DFT results

cubic BaF7Ta (Pa-3, No. 205), titanium replacing tantalum (Ti_Ta) by DD-RSH-CAM => trap level E_t − E_v (0/-1) 4.78 eV, trap depth E_c − E_t (0/-1) 6.93 eV, trap level E_t − E_v (-1/-2) 8.65 eV
tetragonal As4BeGe2Zn (I-4, No. 82), arsenic vacancy (V_As) by r²SCAN with HSE06 band edges (remark: further charges may be stable) => trap level E_t − E_v (0/-1) 0.50 eV, trap depth E_c − E_t (0/-1) 0.80 eV
cuprite Cu2O, nitrogen–vacancy complex (N_O–V_O) by hybrid DFT (HSE06) (remark: at or just beyond a band edge in HSE06) => trap level E_t − E_v (+1/0) -0.05 eV, trap depth E_c − E_t (+1/0) 2.09 eV
zinc-blende InP, sulfur–silicon complex (S_P–Si_In) by hybrid DFT (HSE06) (remark: at or just beyond a band edge in HSE06) => trap level E_t − E_v (+1/0) 1.35 eV, trap depth E_c − E_t (+1/0) 0.00 eV
Ca3Al3NbSi2O14 (P321), B on Si's site by r²SCAN with HSE06 band edges => trap level E_t − E_v (+2/+1) 0.78 eV, trap depth E_c − E_t (+2/+1) 4.81 eV, trap level E_t − E_v (+1/0) 1.08 eV, trap depth E_c − E_t (+1/0) 4.51 eV
zircon-type HfO4Si, nitrogen–titanium complex (N_O–Ti_Hf) by DFT (r2SCAN) => trap level E_t − E_v (+3/+2) 0.07 eV, trap level E_t − E_v (+2/+1) 0.53 eV, trap level E_t − E_v (+1/0) 0.78 eV, trap level E_t − E_v (0/-1) 1.46 eV, trap level E_t − E_v (-1/-2) 4.39 eV, trap level E_t − E_v (-2/-3) 6.23 eV
Y4Al2O9 (P21/c), Al vacancy, site 4e at 0.22 0.18 0.63 by hybrid DFT (HSE06) (remark: further charges may be stable) => trap level E_t − E_v (+3/+1) 1.20 eV, trap depth E_c − E_t (+3/+1) 4.83 eV, trap level E_t − E_v (+1/0) 2.02 eV, trap depth E_c − E_t (+1/0) 4.02 eV, trap level E_t − E_v (0/-3) 2.51 eV, trap depth E_c − E_t (0/-3) 3.52 eV
tetragonal Al2CS (I-42d, No. 122), hydrogen interstitial (H_i) by r²SCAN with HSE06 band edges => trap level E_t − E_v (+1/-1) 2.10 eV, trap depth E_c − E_t (+1/-1) 0.42 eV
InAlN2 (Pmc21), In vacancy by r²SCAN with HSE06 band edges => trap level E_t − E_v (0/-1) 1.44 eV, trap depth E_c − E_t (0/-1) 1.06 eV, trap level E_t − E_v (-1/-2) 1.90 eV, trap depth E_c − E_t (-1/-2) 0.61 eV
orthorhombic CdCl3Rb (Pnma, No. 62), lithium replacing cadmium (Li_Cd) by DD-RSH-CAM (remark: further charges may be stable) => trap level E_t − E_v (+1/-1) 2.15 eV, trap depth E_c − E_t (+1/-1) 4.90 eV
MgCd4S5 (I-4), Li on Mg's site by DD-RSH-CAM => trap level E_t − E_v (+1/-1) 1.02 eV, trap depth E_c − E_t (+1/-1) 2.24 eV
amorphous Si2N2O, Si on O's site, mean over sites by hybrid DFT (HSE06) (remark: this method failed its lab check in oxides; a learned potential made the glass) => trap level E_t − E_v (-1/-2) 3.52 eV, trap depth E_c − E_t (-1/-2) 1.16 eV, trap level E_t − E_v (+2/0) 1.79 eV, trap depth E_c − E_t (+2/0) 2.90 eV, trap level E_t − E_v (0/-2) 3.47 eV, trap depth E_c − E_t (0/-2) 1.22 eV